HfNi2B2 (C2/c) by r2SCAN → elastic shear modulus 117 GPa, E 300 GPa
YRh5 (P6/mmm) by r2SCAN → elastic shear modulus 81 GPa, E 214 GPa
Hg2InSbTe2 (P3m1) by r2SCAN+rVV10 → elastic shear modulus 13 GPa, E 34 GPa
Y2NiIrIn4 (Amm2) by r2SCAN → elastic shear modulus 40.6 GPa, E 107 GPa, Poisson's ratio 0.32, ρ_calc 8.69 g/cc, incompressibility K 96.3 GPa, Ranganathan–Ostoja-Starzewski anisotropy index 1.3
La3Co4Ga2 (C2/m) by r2SCAN → elastic shear modulus 22.0 GPa, E 60.1 GPa, Poisson's ratio 0.37, ρ_calc 7.27 g/cc, incompressibility K 71.8 GPa, Ranganathan–Ostoja-Starzewski anisotropy index 2.8
indium(I) selenide (P-3m1) by r2SCAN+D4 → elastic shear modulus 18 GPa, E 45 GPa
TaCoIrPt (Pmmm) by r2SCAN → elastic shear modulus 152 GPa, E 384 GPa, Poisson's ratio 0.27, ρ_calc 18.2 g/cc, incompressibility K 275 GPa, Ranganathan–Ostoja-Starzewski anisotropy index 0.37
Ca4Au (C2/m) by r2SCAN → elastic shear modulus 10 GPa, E 26 GPa
Ta4AlC2 (Cmcm) by r2SCAN → elastic shear modulus 121 GPa, E 311 GPa
Hf3Ni2Ru (P4/mmm) by r2SCAN → elastic shear modulus 59.2 GPa, E 160 GPa, Poisson's ratio 0.35, ρ_calc 12.9 g/cc, incompressibility K 175 GPa, Ranganathan–Ostoja-Starzewski anisotropy index 0.31
Ca2PdAlO6 (P21/c) by r2SCAN → elastic shear modulus 84.0 GPa, E 218 GPa, Poisson's ratio 0.30, ρ_calc 4.79 g/cc, incompressibility K 179 GPa, Ranganathan–Ostoja-Starzewski anisotropy index 0.15
CuVO3 (P-1) by r2SCAN+U → elastic shear modulus 18 GPa, E 47 GPa